We ran r2SCAN meta-GGA on ScGaO2 (P21/c, monoclinic) and found that its cell volume V is 446.7 Å³ and its number of atoms in the cell is 32.
We ran DFT-LDA on Ge3Sn (Cm, monoclinic) and found that its cell volume V is 200.3 Å³, its number of formula units Z is 2 and its volume per atom is 25.03 Å³.
When Bi2Ge3Se6 (R3m, rhombohedral) is calculated with rev-vdW-DF2, the cell volume V (hexagonal axes, 33 atoms) is 852.1 Å³.
When BaCaMg4As4 (Cmmm) is calculated with r2SCAN meta-GGA, the cell volume V (20 atoms) is 491.8 Å³ and the volume per atom is 24.59 Å³.
When Ti2WGe6 (C222, orthorhombic) is calculated with r2SCAN meta-GGA, the cell volume V is 278.1 Å³ and the number of formula units Z is 2.
We ran rev-vdW-DF2 on Li (Im-3m) and found that its cell volume V is 41.70 Å³ and its number of atoms in the cell is 2.
We ran r2SCAN meta-GGA on LiAlSiO4 (I-4, tetragonal) and found that its cell volume V (Z = 2) is 160.7 Å³.
We ran r2SCAN meta-GGA on nickel(II) metavanadate (C2/c, monoclinic) and found that its cell volume V (Z = 4) is 465.4 Å³.
We ran PET-MAD-S 1.6 (machine-learned potential) on Mg3Hf2 (R-3m, rhombohedral) and found that its cell volume V (hexagonal axes, 15 atoms) is 339.4 Å³.
We ran r2SCAN meta-GGA on Sr3In11 (Immm) and found that its cell volume V is 796.6 Å³ and its number of formula units Z is 2.
When Bi6ZrO12 (R-3, rhombohedral) is calculated with r²SCAN+rVV10, the cell volume V (hexagonal axes) is 860.7 Å³, the number of formula units Z is 3 and the volume per atom is 15.10 Å³.
We ran PET-OMAD-S (machine-learned potential) on KInO2 (P63/mmc, hexagonal) and found that its cell volume V is 115.1 Å³ and its number of atoms in the cell is 8.